C14H10ClN3O4 in P-1 by r²SCAN+rVV10 -> average Bader charge of C 0.30 e, average Bader charge of H 0.18 e, average Bader charge of O -0.86 e, average Bader charge of N -0.77 e, average Bader charge of Cl -0.24 e
Ag5Ga2Sn in Immm by r2SCAN -> average Bader charge of Ag -0.10 e, average Bader charge of Ga 0.18 e, average Bader charge of Sn 0.13 e
NdNi2As2 in I4/mmm by r2SCAN -> average Bader charge of Nd 1.57 e, average Bader charge of Ni -0.09 e, average Bader charge of As -0.70 e
La2NiCoO6 in P21/c by r²SCAN+U -> average Bader charge of La 2.16 e, average Bader charge of Ni 1.37 e, average Bader charge of Co 1.64 e, average Bader charge of O -1.22 e
TlNpSbO6 in Imma by r²SCAN+U -> average Bader charge of Tl 0.86 e, average Bader charge of Np 2.90 e, average Bader charge of Sb 3.12 e, average Bader charge of O -1.15 e
C7H2AgI3O2 in P21/c by r²SCAN+rVV10 -> average Bader charge of Ag 0.61 e, average Bader charge of H 0.09 e, average Bader charge of C 0.17 e, average Bader charge of O -1.23 e, average Bader charge of I 0.17 e
Zr3Ti13 in Amm2 by r2SCAN -> average Bader charge of Zr -0.23 e, average Bader charge of Ti 0.05 e
CaCuP2O7 in P21/c by r2SCAN -> average Bader charge of Ca 1.70 e, average Bader charge of Cu 1.29 e, average Bader charge of P 3.88 e, average Bader charge of O -1.53 e
Pt4In in I4/m by r2SCAN -> average Bader charge of Pt -0.28 e, average Bader charge of In 1.11 e
Rb3Na2LiI6 in C2/m by r²SCAN+rVV10 -> average Bader charge of Rb 0.81 e, average Bader charge of Na 0.87 e, average Bader charge of Li 0.92 e, average Bader charge of I -0.85 e
HfZr5 in P-62m by r2SCAN -> average Bader charge of Hf -0.72 e, average Bader charge of Zr 0.16 e
Ta6FeSn2 in P-62m by r2SCAN -> average Bader charge of Ta 0.60 e, average Bader charge of Fe -1.41 e, average Bader charge of Sn -1.09 e